DFT results

N-type carriers in Mo$_2$ULi$_2$O$_{10}$ (P$\bar{1}$) was studied in HSE06 + spin-orbit coupling (remark: The electrons are so heavy that they may hop rather than move in bands, which the calculation assumes), where its peak thermoelectric power factor per relaxation time at 300 K equals 6.0 ×10¹⁰ W/(m K² s), its peak thermoelectric power factor per relaxation time at 600 K equals 4.2 ×10¹⁰ W/(m K² s) and its peak thermoelectric power factor per relaxation time at 900 K equals 3.1 ×10¹⁰ W/(m K² s).
Holes in SiP2O7 (P21/c) was studied in HSE06 + spin-orbit coupling, where its peak thermoelectric power factor per relaxation time at 300 K equals 9.4 ×10¹⁰ W/(m K² s), its peak thermoelectric power factor per relaxation time at 600 K equals 20 ×10¹⁰ W/(m K² s) and its peak thermoelectric power factor per relaxation time at 900 K equals 28 ×10¹⁰ W/(m K² s).
N-type carriers in InCu$_2$BSe$_4$ (I$\bar{4}$) was studied in HSE06 + spin-orbit coupling, where its peak thermoelectric power factor per relaxation time at 300 K equals 1.9 ×10¹⁰ W/(m K² s), its peak thermoelectric power factor per relaxation time at 600 K equals 7.4 ×10¹⁰ W/(m K² s) and its peak thermoelectric power factor per relaxation time at 900 K equals 15 ×10¹⁰ W/(m K² s).
Free holes in InTlS$_2$ (R$\bar{3}$m) was studied in r²SCAN + spin-orbit coupling (remark: The undoped crystal's own electrons and holes change the coefficient by 10 μV/K or more up to 10¹⁸ per cm³ at 900 K, and the second set's often at heavier doping and lower temperature too. Those values hang on the gap, and on giving electrons and holes the same relaxation time. r2SCAN usually makes a gap too narrow. HSE06 gives these bands a gap of 1.21 eV), where its peak thermoelectric power factor per relaxation time at 300 K equals 7.0 ×10¹⁰ W/(m K² s), its peak thermoelectric power factor per relaxation time at 600 K equals 16 ×10¹⁰ W/(m K² s) and its peak thermoelectric power factor per relaxation time at 900 K equals 36 ×10¹⁰ W/(m K² s).
Within HSE06 + spin-orbit coupling, electrons in CsBi2Br7 (P-1) is found to have a peak thermoelectric power factor per relaxation time at 300 K of 8.0 ×10¹⁰ W/(m K² s), a peak thermoelectric power factor per relaxation time at 600 K of 7.5 ×10¹⁰ W/(m K² s) and a peak thermoelectric power factor per relaxation time at 900 K of 6.7 ×10¹⁰ W/(m K² s).
Within r²SCAN + spin-orbit coupling, free holes in Mo$_2$BiAgO$_8$ (I$\bar{4}$) (remark: The holes are so heavy that they may hop rather than move in bands, which the calculation assumes) is found to have a peak thermoelectric power factor per relaxation time at 300 K of 8.5 ×10¹⁰ W/(m K² s), a peak thermoelectric power factor per relaxation time at 600 K of 11 ×10¹⁰ W/(m K² s) and a peak thermoelectric power factor per relaxation time at 900 K of 11 ×10¹⁰ W/(m K² s).
Free holes in Ga$_3$Sr$_3$N$_5$ (P$\bar{1}$) was studied in r²SCAN + spin-orbit coupling, where its peak thermoelectric power factor per relaxation time at 300 K equals 9.2 ×10¹⁰ W/(m K² s), its peak thermoelectric power factor per relaxation time at 600 K equals 16 ×10¹⁰ W/(m K² s) and its peak thermoelectric power factor per relaxation time at 900 K equals 20 ×10¹⁰ W/(m K² s).
N-type carriers in PtBa$_5$Se$_4$ (I4/mmm) was studied in HSE06 + spin-orbit coupling, where its peak thermoelectric power factor per relaxation time at 300 K equals 7.7 ×10¹⁰ W/(m K² s), its peak thermoelectric power factor per relaxation time at 600 K equals 14 ×10¹⁰ W/(m K² s) and its peak thermoelectric power factor per relaxation time at 900 K equals 20 ×10¹⁰ W/(m K² s).
Within HSE06 + spin-orbit coupling, holes in Rb2Pd(NO2)2Cl2 (Cmce) is found to have a peak thermoelectric power factor per relaxation time at 300 K of 12 ×10¹⁰ W/(m K² s), a peak thermoelectric power factor per relaxation time at 600 K of 25 ×10¹⁰ W/(m K² s) and a peak thermoelectric power factor per relaxation time at 900 K of 35 ×10¹⁰ W/(m K² s).
Electrons in RuC4O4 (Ibam) was studied in HSE06 + spin-orbit coupling, where its peak thermoelectric power factor per relaxation time at 300 K equals 36 ×10¹⁰ W/(m K² s), its peak thermoelectric power factor per relaxation time at 600 K equals 55 ×10¹⁰ W/(m K² s) and its peak thermoelectric power factor per relaxation time at 900 K equals 62 ×10¹⁰ W/(m K² s).
Free holes in SbTeI (C2/m) was studied in r²SCAN + spin-orbit coupling (remark: The undoped crystal's own electrons and holes change the coefficient by 10 μV/K or more up to 10¹⁹ per cm³ at 900 K, and the second set's often at heavier doping and lower temperature too. Those values hang on the gap, and on giving electrons and holes the same relaxation time. r2SCAN usually makes a gap too narrow. HSE06 gives these bands a gap of 1.04 eV), where its maximum PF/τ at 300 K with a Seebeck coefficient of at least 100 μV/K in magnitude equals 7.6 ×10¹⁰ W/(m K² s).
Within HSE06 + spin-orbit coupling, n-type carriers in Sn$_3$BaTe$_4$ (Cmmm) is found to have a maximum PF/τ at 300 K with a Seebeck coefficient of at least 100 μV/K in magnitude of 2.4 ×10¹⁰ W/(m K² s) and a maximum PF/τ at 600 K with a Seebeck coefficient of at least 100 μV/K in magnitude of 32 ×10¹⁰ W/(m K² s).
Free holes in In$_2$La$_2$BaS$_7$ (Pbam) was studied in HSE06 + spin-orbit coupling, where its peak thermoelectric power factor per relaxation time at 300 K equals 17 ×10¹⁰ W/(m K² s) and its peak thermoelectric power factor per relaxation time at 900 K equals 28 ×10¹⁰ W/(m K² s).
Within r²SCAN + spin-orbit coupling, n-type carriers in Nb$_3$Y$_{11}$O$_{24}$ (P1) (remark: The electrons are so heavy that they may hop rather than move in bands, which the calculation assumes) is found to have a peak thermoelectric power factor per relaxation time at 300 K of 2.2 ×10¹⁰ W/(m K² s), a peak thermoelectric power factor per relaxation time at 600 K of 1.8 ×10¹⁰ W/(m K² s) and a peak thermoelectric power factor per relaxation time at 900 K of 1.6 ×10¹⁰ W/(m K² s).
N-type carriers in θ-Al$_2$O$_3$ (C2/m) was studied in r²SCAN + spin-orbit coupling, where its peak thermoelectric power factor per relaxation time at 300 K equals 2.6 ×10¹⁰ W/(m K² s), its peak thermoelectric power factor per relaxation time at 600 K equals 7.2 ×10¹⁰ W/(m K² s) and its peak thermoelectric power factor per relaxation time at 900 K equals 13 ×10¹⁰ W/(m K² s).
Within HSE06 + spin-orbit coupling, electrons in InSiSe3 (P-31m) is found to have a peak thermoelectric power factor per relaxation time at 300 K of 6.1 ×10¹⁰ W/(m K² s), a peak thermoelectric power factor per relaxation time at 600 K of 20 ×10¹⁰ W/(m K² s) and a peak thermoelectric power factor per relaxation time at 900 K of 36 ×10¹⁰ W/(m K² s).